Computed values

According to DFT-r2SCAN, Nb3O7Cl (Pnma) has a hole eff. mass (c direction) of 4.1 m_e, a hole effective mass along [010] of 6.8 m_e and a hole effective mass along the a axis of 9.6 m_e.

According to r2SCAN+rVV10, rhombohedral YOF(01-12) covered by orthorhombic Co2Si(100) has a d_min (film–substrate) of 1.87 angstrom and an interfacial dipole of 0.55 eV.

At the DFT-r2SCAN level, Y7Ge3N2 (Cmmm) shows an unscreened plasma energy of the conduction electrons of 3.29 eV, a lowest unscreened intraband plasma energy over electric-field directions of 3.11 eV, a lowest plasmon energy of 13.28 eV, a solar energy absorption of an opaque layer of 52 %, a luminous transmittance T_lum for a 10 nm thin film of 36 % and a spectral width of the hyperbolic regime of 0.00 eV.

According to r2SCAN with HSE06 band edges, copper on the strontium site (CuSr) in SrCu2O2 (I41/amd) (in the growth limit that most favours this defect) has a ΔH_f (E_F = E_VBM + E_g/2) of 0.41 eV.

According to r2SCAN+rVV10, W3MoTe4Se4 (P3m1) has a main component V_zz of the EFG tensor at Mo of -4.43 ×10²¹ V/m², an asymmetry parameter η of the Mo EFG tensor of 0.00, a magnitude of the Mo quadrupole coupling constant of 2.36 MHz and a maximum molybdenum nuclear quadrupole resonance (NQR) frequency of 0.707 MHz.

At the DFT-r2SCAN level, SrRuTeO6 (P312) shows a direction-averaged hole mass m_h (harmonic mean) of 1.761 m_e and a highest spin moment of any atom of 1.300 μ_B.

According to r2SCAN+rVV10, CsRbSb2Se4 (C2) has an electron effective mass at 2° from the normal to the ab plane of 2.9 m_e and an electron effective mass perpendicular to that direction of 0.47 m_e.

At the PET-OMAD-S (machine-learned potential) level, CaZnGa2Al (I-4m2) shows a lowest optical-branch frequency at the BZ center (negative for an imaginary mode) of 77.77 cm-1.

According to DFT-r2SCAN, Ca5Au6In (Immm) has a (ρλ)_max (worst transport axis) of 21.3 ×10⁻¹⁶ Ω m².

According to DFT-r2SCAN, BaMg2Zn2 (I4/mmm) (remark: metallic, and in good metals electrons carry most of the heat) has a carrier thermal conductivity at 300 K according to the Wiedemann–Franz law of 31 W m⁻¹ K⁻¹, a Pugh's ratio B/G of 2.49, a speed of longitudinal sound waves of 3.66 km s⁻¹, a transverse speed of sound of 1.87 km s⁻¹, an average sound velocity of 2.10 km s⁻¹, a Debye temperature of 211 K and a minimum phonon thermal conductivity of 0.47 W m⁻¹ K⁻¹.

According to r2SCAN-L, the (110) surface plane of Ca2PtAs2 (C2/m) (7.9 Å thin film) has an E_vac − E_F of 4.01 eV.

At the DFT-r2SCAN level, SrMg2Si (P4/nmm) shows a reflectivity at 450 nm of 57 %, a reflectivity at 550 nm of 55 %, a reflectivity at 633 nm of 47 % and a reflectivity at 650 nm of 46 %.

At the DFT-HSE06 level, TlLa2Cl7 (C2/m) shows a calculated band gap of 5.60 eV.

According to DFT-r2SCAN, La3Pd2Ge4 (C2/m) (remark: metallic, and in good metals electrons carry most of the heat) has a Pugh's ratio B/G of 2.22, a speed of longitudinal sound waves of 4.33 km s⁻¹, a transverse speed of sound of 2.30 km s⁻¹, an average sound velocity of 2.57 km s⁻¹, a Debye temperature of 267 K and a minimum phonon thermal conductivity of 0.61 W m⁻¹ K⁻¹.

According to r2SCAN+rVV10, TlCuTeSe3 (Cmcm) has an unscreened plasma energy of the conduction electrons of 3.37 eV, a lowest unscreened intraband plasma energy over electric-field directions of 1.58 eV, a lowest plasmon energy of 17.22 eV, a solar energy absorption of an opaque layer of 47 %, a luminous transmittance T_lum for a 10 nm thin film of 23 % and a spectral width of the hyperbolic regime of 0.31 eV.

At the DFT-HSE06 level, LaCoSi3 (I4mm) shows a calculated band gap of 0.00 eV.

According to r2SCAN+rVV10, Tl3Ho2PuS6 (C2/m) (remark: 4f levels left out) has an E above hull of 1 meV per atom, a mass density of 7.37 g/cm3 and a total magnetic moment μ_tot excluding 4f electrons of 0.00 μB per formula unit.

According to r2SCAN with HSE06 band edges, a vacant yttrium site (VY) in yttrium oxyfluoride (YOF) (Pnma) (in the growth limit that most favours this defect) (remark: further charges may be stable) has a charge-state +3 formation energy (E_F at the VB maximum) of 3.31 eV, a charge-state +2 formation energy (E_F at the VB maximum) of 3.40 eV, a charge-state +1 formation energy (E_F at the VB maximum) of 4.65 eV, a charge-state 0 formation energy (E_F at the VB maximum) of 5.96 eV, a charge-state -1 formation energy (E_F at the VB maximum) of 7.83 eV and a charge-state -2 formation energy (E_F at the VB maximum) of 9.55 eV.

At the DFT-r2SCAN level, Li2HgHF6 (C2/m) shows a density of states N(E) averaged over approximately E_F ± 0.2 eV of 0.309 states/eV per atom.

At the r2SCAN+rVV10 level, C12H21NO (P-1) shows an E above hull of 98 meV per atom, an atomisation energy per atom of 4.45 eV per atom and a mass density of 1.17 g/cm3.

At the DFT-r2SCAN level, Sc8BiSb5 (I-4) shows a (ρλ)_max (worst transport axis) of 100 ×10⁻¹⁶ Ω m² and a current spin polarization of 87 %.

According to r2SCAN+rVV10, the (40-1) surface of InSbS (C2/m) (ending in Sb over In, from the bulk band edges) has a surface IP of 5.22 eV.

At the DFT-r2SCAN level, La3RhAg2In3 (P-62m) shows a plasma frequency ω_p of 3.24 eV, an rms electron group velocity at E_F of 3.52 ×10⁵ m/s, a bulk resistivity × electron mean free path of 18.3 ×10⁻¹⁶ Ω m², a minimum unscreened plasma frequency of 3.17 eV, a maximum plasma energy ħω_p of 3.38 eV and a resistivity × MFP along the best axis of 15.0 ×10⁻¹⁶ Ω m².

According to r2SCAN+rVV10, amorphous Hf47Si31Zr22 oxide (remark: a learned potential made the glass) has a ρ of 6.32 g/cm3.